Calculated properties

MgCd7Ga [Fmm2, No. 42] by HISS => volume of the unit cell 770.7 Å³, number of formula units Z 4
Cu2HfSe3 [C2/m, No. 12] by GGA-PBEsol => cell volume V (24 atoms) 483.5 Å³